Calculated properties

Within PET-OMat-S (machine-learned potential), CdAu2GeS4 (space group Pmn21, no. 31) is found to have a volume of the unit cell (16 atoms) of 402.2 Å³.